First-principles data

formula & symmetry & functional & result \\
\hline
NbTi$_2$HfGe & I4/mmm & r²SCAN & unit cell volume (Z = 4) 356.4 Å³ \\
Sn$_2$InRbSe$_6$ & P1 & r2SCAN+rVV10 & unit cell volume 312.9 Å³; number of formula units Z 1; volume per atom 31.29 Å³ \\
Ac$_2$YbS$_4$ & I$\bar{4}$2d & r²SCAN & unit cell volume 703.9 Å³; number of formula units Z 4 \\
BN & P-6m2 & r2SCAN+rVV10 & unit cell volume 35.13 Å³; number of atoms in the cell 4 \\
SnSb$_3$Te & R$\bar{3}$m & r2SCAN+rVV10 & unit cell volume (hexagonal axes, Z = 6) 949.2 Å³ \\
WLiNaO$_4$ & Cmcm & r²SCAN & unit cell volume 377.2 Å³; number of formula units Z 4 \\
TaLi$_3$O$_4$ & I$\bar{4}$3m & r²SCAN & unit cell volume (Z = 8) 593.9 Å³ \\
Zn2InGa3O8 & R-3m & r2SCAN+D4 & unit cell volume (hexagonal axes) 454.4 Å³; number of formula units Z 3; volume per atom 10.82 Å³ \\
WSSe & P$\bar{6}$m2 & optB88-vdW & unit cell volume 118.9 Å³; number of atoms in the cell 6 \\
Sn$_8$AuAg & C222 & GGA-PBEsol & unit cell volume 498.7 Å³; number of atoms in the cell 20; volume per atom 24.93 Å³ \\
RhW$_4$ & R$\bar{3}$m & MACE-MPA-0 (machine-learned potential) & unit cell volume (hexagonal axes) 232.5 Å³; number of atoms in the cell 15; volume per atom 15.50 Å³ \\
PdNi$_3$Y$_4$Si$_2$ & Cm & PET-OMat-S (machine-learned potential) & unit cell volume (20 atoms) 371.5 Å³ \\
CuW & R$\bar{3}$m & GGA-PBEsol & unit cell volume (hexagonal axes) 83.60 Å³; number of formula units Z 3 \\
dreyerite (VBiO$_4$) & - & B3LYP & unit cell volume (Z = 4) 352.6 Å³ \\
NbKF$_6$ & Cmcm & GGA-PBE & unit cell volume (Z = 4) 880.6 Å³ \\
CaMg14CoO16 & P4/mmm & r2SCAN+U & unit cell volume 308.5 Å³; number of formula units Z 1 \\
D022 Al$_3$Ta & - & BEEF-vdW & unit cell volume 127.2 Å³; number of atoms in the cell 8; volume per atom 15.90 Å³ \\
Nb$_2$GeC MAX phase & - & r²SCAN & unit cell volume 114.8 Å³; number of atoms in the cell 8; volume per atom 14.35 Å³ \\
D019 Ni$_3$Zr & - & GGA-PBE & unit cell volume 105.5 Å³; number of formula units Z 2; volume per atom 13.19 Å³ \\
ScGaN2 & Imma & GGA-PBEsol & unit cell volume (32 atoms) 331.3 Å³ \\
ordered GaAs$_{0.8}$Sb$_{0.2}$ & Cm & r²SCAN & unit cell volume 477.8 Å³; number of atoms in the cell 20 \\
RuTa & P4/nmm & r²SCAN & unit cell volume (Z = 2) 64.06 Å³ \\
CoAu7 & I4/mmm & HSE & unit cell volume (16 atoms) 273.8 Å³; volume per atom 17.11 Å³ \\
NiRh$_2$Mo & Amm2 & MACE-MPA-0 (machine-learned potential) & unit cell volume (Z = 4) 218.5 Å³ \\